Calculated properties

Ti2W2N3 [I4/mmm] by OFR2 → unit cell volume (14 atoms) 148.9 Å³, volume per atom 10.64 Å³
wurtzite GaN [P63mc] by r2SCAN+D3(BJ) → unit cell volume 45.09 Å³, number of formula units Z 2, volume per atom 11.27 Å³
trigonal Ag2Hg7 [P-31m] by GGA-PBEsol → unit cell volume 189.8 Å³, number of formula units Z 1, volume per atom 21.08 Å³
monoclinic NiPt2Ir3 [C2/m] by MACE-MPA-0 (machine-learned potential) → unit cell volume 172.0 Å³, number of atoms in the cell 12
orthorhombic ZnBeGe2N4 [Ama2] by r²SCAN → unit cell volume (32 atoms) 331.1 Å³, volume per atom 10.35 Å³
tetragonal Zr2Hf2O [P4/mmm] by r²SCAN → unit cell volume (Z = 1) 92.40 Å³, volume per atom 18.48 Å³
trigonal Al2Fe2Si [P-3m1] by r²SCAN → unit cell volume 64.63 Å³, number of formula units Z 1, volume per atom 12.93 Å³
monoclinic PdIrSi2 [P21/m] by GGA-PBEsol → unit cell volume (8 atoms) 115.3 Å³